Computed values

crystal, symmetry, case, theory, remark, result
amorphous Co60Zr12Mo8Si20 alloy (at.%), -, -, r2SCAN, a learned potential made the glass, density 7.81 g/cm^3
AlCu3Nb2, P63/mmc, -, r2SCAN, -, nearest-neighbour Cu–Cu distance 2.41 angstrom; NN Cu–Al separation 2.47 angstrom; NN Nb–Cu separation 2.85 angstrom
Zn2HgS3, Cc, -, r2SCAN, -, ion-clamped dielectric constant (r²SCAN) 6.39
Sn2SeTe, Pmn21, on the lattice of Ge2SeTe, r2SCAN+rVV10, -, DOS within ~0.2 eV of E_F 0.049 states/eV per atom
GaPtV6, Pm-3, "neutral Pt vacancy, 32 atoms/cell", LDA, -, DOS within ~0.4 eV of E_F 1.300 states/eV per atom
CdSr2O3, I4/mmm, P = 8 GPa, AM05, -, calculated band gap E_g 1.69 eV
CrGaMgO4, P4122, -, r2SCAN+U, -, Ga quadrupolar coupling magnitude 9.08 MHz; highest-frequency Ga NQR line 5.07 MHz; V_zz at the Cr nucleus 0.66 ×10²¹ V/m²; quadrupole asymmetry parameter for chromium 0.57; Cr quadrupolar coupling magnitude 2.40 MHz; highest-frequency Cr NQR line 1.26 MHz
palladium (100) with a NdZn (100) overlayer, -, -, r2SCAN+rVV10, -, interfacial work of separation 4.28 J/m^2; minimum atom–atom distance between film and substrate 2.40 angstrom; ΔΦ (film relative to the substrate) -0.970 eV
pyrite-type Bi2Pt, -, -, r2SCAN, -, superconducting T_c for a Coulomb pseudopotential of 0.10 0.00 K; superconducting T_c for a Coulomb pseudopotential of 0.16 0.00 K
RhO2, Pa-3, -, r2SCAN, -, magnetic polarization J 0.33 T; spin polarization P at the Fermi energy 29 %
SrSbAs, Cmm2, -, r2SCAN+rVV10, -, real permittivity ε′ at 633 nm -5.8; imaginary part of the dielectric constant at a wavelength of 633 nm 12
Ga3Pt4La2Ca, P-4m2, -, r2SCAN, -, bulk resistivity times mean free path along the axis where the product is largest 31.3 ×10⁻¹⁶ Ω m²
GaGeTe on PtS2, -, -, r2SCAN+rVV10, -, binding energy between the layers 13.6 meV/Å²; interlayer distance d 3.63 angstrom; interface dipole -0.167 eV
GaAgNb4C2, P-6m2, -, r2SCAN, -, σ_abs/V for a small spherical nanoparticle in water at λ = 400–700 nm 13 μm²/μm³; σ_abs/V for a small spherical nanoparticle in water at λ = 700–1350 nm 5.3 μm²/μm³
MoCs2Br2F4, I4/mmm, -, r2SCAN+U+rVV10 shifted to the HSE06 gap, -, calculated onset energy in excess of the band gap E_g 1.70 eV; lowest photon energy with direct absorption coefficient α_dir ≥ 10 μm⁻¹ 4.99 eV; direct-transition absorption coefficient α(589 nm) 0.00 per μm; ideal solar conversion efficiency of a 0.5 micron thick PV cell without phonon-assisted absorption 0.2 %
ordered BeTe0.5Se0.5, P-4m2, -, r2SCAN, -, static dielectric constant κ 8.0